{"compound": "Al5Ru6Ge", "space_group": "Cmmm", "method": "r²SCAN", "remark": "metallic, and in good metals electrons carry most of the heat", "B/G ratio": 1.89, "longitudinal speed of sound [km/s]": 6.75, "shear-wave speed cs [km/s]": 3.76, "average acoustic velocity [km/s]": 4.18, "Debye temperature θD [K]": 526, "theoretical minimum κL [W m⁻¹ K⁻¹]": 1.4}
{"compound": "C22H24CoN4O8", "space_group": "P-1", "method": "r2SCAN+rVV10", "45 component of the elastic stiffness tensor in Voigt notation [GPa]": -5.3, "46 component of the elastic stiffness tensor in Voigt notation [GPa]": -3.7, "56 component of the elastic stiffness tensor in Voigt notation [GPa]": 0.5}
{"compound": "D0a Cu3Al (100)/B3 AlSb (111)A interface, lattice match 2", "method": "r2SCAN+rVV10", "minimum interfacial distance [angstrom]": 2.50, "dipole-induced potential shift at the interface [eV]": 1.07}
{"compound": "AlGa5N3P3", "space_group": "Cm", "system": "neutral vacancy on the Ga sublattice (next to 4 P), 36-atom cell, μi = μi(pure element)", "method": "MS1", "remark": "doubtful: it includes the strain energy of another functional's geometry", "energy of formation [eV]": 2.54}
{"compound": "BaB2Se6", "space_group": "Cmce", "method": "r²SCAN", "average Ba Bader charge [e]": 1.54, "average B Bader charge [e]": 0.88, "average Se Bader charge [e]": -0.55}
{"compound": "GaIn", "space_group": "P4/mmm", "method": "HSE12s", "remark": "doubtful", "average Fermi velocity [10⁵ m/s]": 16.80}
{"compound": "MoV8Nb3", "space_group": "P3m1", "method": "r²SCAN", "Nb-4d N(EF) per eV per Nb atom": 0.26, "V-3d N(EF) per eV per V atom": 0.66, "Mo-4d N(EF) per eV per Mo atom": 0.29}
{"compound": "SrBaSb4", "space_group": "Pm", "method": "r2SCAN+rVV10", "L*": 72, "color coordinate a*": 0.00, "CIELAB b*": -5, "C*": 5}
{"compound": "Sn4Ga3CuSr2", "space_group": "P-4m2", "method": "r²SCAN", "average QTAIM atomic volume of Sr [Å3]": 21.2, "average QTAIM atomic volume of Cu [Å3]": 20.1, "average QTAIM atomic volume of Ga [Å3]": 22.6, "average QTAIM atomic volume of Sn [Å3]": 30.5}
{"compound": "Al2MgSe2S2", "space_group": "P2", "method": "r2SCAN+D3(BJ)-ATM", "CBM effective mass [mₑ]": 0.40}
{"compound": "Ni4SrSi4", "space_group": "P4_2/nmc", "method": "r²SCAN", "imaginary part of the dielectric constant due to interband transitions at 0.5 eV": 49, "imaginary part of the dielectric constant due to interband transitions at 0.75 eV": 31, "imaginary part of the dielectric constant due to interband transitions at 1 eV": 30, "imaginary part of the dielectric constant due to interband transitions at 1.25 eV": 22, "imaginary part of the dielectric constant due to interband transitions at 1.5 eV": 21, "imaginary part of the dielectric constant due to interband transitions at 2 eV": 22}
{"compound": "BiYCa2O6", "space_group": "R3", "method": "r²SCAN", "hull distance [meV/atom]": 0.0, "cohesion energy [eV/atom]": 5.42, "crystal density [g/cm³]": 5.52, "SOC-corrected formation energy [eV/atom]": -2.615}
{"compound": "UKSiO5", "space_group": "C2/c", "method": "r2SCAN+U", "electric field gradient Vzz at K [×10²¹ V/m²]": -3.43, "η of the EFG at K": 0.93, "size of the K NMR quadrupolar coupling CQ [MHz]": 5.00, "highest zero-field quadrupole resonance frequency of the K nuclei [MHz]": 2.84, "electric field gradient Vzz at Si [×10²¹ V/m²]": -0.57, "η of the EFG at Si": 0.40}
{"compound": "ScLiK2I2Br4", "space_group": "I4/m", "system": "biaxially strained by -1.5% in the (110) plane", "method": "GGA-PBEsol", "ε(0)": 11.8}
{"compound": "AlTaO4", "space_group": "Pnc2", "system": "at 300 K", "method": "r²SCAN", "frequency ω at which the normalized cumulative κL of 100 nm grains reaches 50% [cm⁻¹]": 97, "frequency ω at which the normalized cumulative κL of 100 nm grains reaches 90% [cm⁻¹]": 348}
{"compound": "Al8Ir2Si", "space_group": "C2/m", "method": "r²SCAN", "ρλ along the worst axis [×10⁻¹⁶ Ω m²]": 22.7}